At the MACE-MPA-0 (machine-learned potential) level, Zr2CO (R-3m) shows a unit-cell volume (hexagonal axes) of 152.5 Å³ and a number of formula units Z of 3. At the HSE06 hybrid DFT level, Zn2MoO4 (C2/c) shows a unit cell volume of 379.0 Å³ and a number of formula units Z of 4. According to DFT (PBEsol), K2TlRhF6 (R3) has a unit-cell volume (hexagonal axes) of 513.0 Å³, a number of formula units Z of 3 and a volume per atom of 17.10 Å³. According to r2SCAN meta-GGA, BaBe8As6 (R-3) has a cell volume V (hexagonal axes, 45 atoms) of 801.4 Å³. At the DFT (PBE) level, K2Ni(CO3)2 (C2/m) shows a unit-cell volume of 349.4 Å³ and a number of atoms in the cell of 22. At the r2SCAN+SOC level, Zr3In (P63/mmc) shows a unit cell volume of 179.5 Å³ and a number of atoms in the cell of 8. At the MACE-MPA-0 (machine-learned potential) level, RbGdSe2 (R-3m) shows a unit-cell volume (hexagonal axes, 12 atoms) of 385.4 Å³ and a volume per atom of 32.12 Å³. According to r2SCAN meta-GGA, Hf3ZrNi4Ge4 (Pm) has a unit cell volume of 182.3 Å³ and a number of formula units Z of 1. According to rVV10, V4S2Te3Se3 (Pm) has a conventional cell volume of 267.0 Å³ and a number of atoms in the cell of 12. According to PET-OMat-S (machine-learned potential), TaNb (P21/m) has a volume of the conventional unit cell of 73.22 Å³ and a number of formula units Z of 2. At the r2SCAN meta-GGA level, VSi (P213) shows a volume of the unit cell of 104.6 Å³ and a number of atoms in the cell of 8. At the r2SCAN meta-GGA level, BaGa2Al4 (Cmmm) shows a volume of the conventional unit cell of 294.9 Å³ and a number of formula units Z of 2. According to PET-MAD-S 1.6 (machine-learned potential), Ti3WAl2 (P4/mmm) has a unit cell volume of 96.46 Å³ and a number of atoms in the cell of 6. According to r2SCAN meta-GGA, RhPO4 (Pnma) has a volume of the conventional unit cell of 254.9 Å³, a number of formula units Z of 4 and a volume per atom of 10.62 Å³. At the HSE06 hybrid DFT level, Y3ScPt4Ag4 (Cm) shows a cell volume (24 atoms) of 478.6 Å³ and a volume per atom of 19.94 Å³. According to PET-OMat-S (machine-learned potential), Rh3P2 (P-4m2) has a cell volume V of 70.46 Å³ and a number of atoms in the cell of 5.